* Pd₂CoNiO₄ (space group P2/m): PET-OMat-S (machine-learned potential) conventional cell volume (Z = 1) 87.34 Å³
* HfTi₅C₃N₃ (space group P4mm): HSE06 volume of the unit cell (Z = 1) 121.2 Å³, volume per atom 10.10 Å³
* MgNi₃Pd₄ (space group P4/mmm): r²SCAN volume of the unit cell (Z = 2) 215.2 Å³
* SrHg₂Sn₂ (space group P2₁/m): PET-OMat-S (machine-learned potential) unit cell volume (10 atoms) 296.5 Å³
* B2 CaCd (space group Pm-3m): MACE-MPA-0 (machine-learned potential) cell volume (Z = 1) 57.24 Å³
* Hg2SeTe (space group I-42d): SCAN+rVV10 unit cell volume 499.9 Å³, number of atoms in the cell 16, volume per atom 31.24 Å³
* Sc₃Cu₂Al (space group P4/mmm): PBEsol unit cell volume 104.0 Å³, number of formula units Z 1
* TiTaCo₂Si₂ (space group Amm2): MS1 conventional cell volume (12 atoms) 155.0 Å³
* Ru₂Sn₃ (space group Pcca): r²SCAN volume of the unit cell (Z = 4) 382.8 Å³, volume per atom 19.14 Å³
* ScWCu₂C (space group R3̄m): r²SCAN volume of the unit cell (hexagonal axes, 90 atoms) 1162 Å³
* Mo₂AlB (space group P6₃/mmc): PBEsol cell volume 107.1 Å³, number of atoms in the cell 8, volume per atom 13.39 Å³
* In₄Sn₄Bi₃Sb (space group P4̄3m): PBEsol cell volume V (Z = 1) 387.1 Å³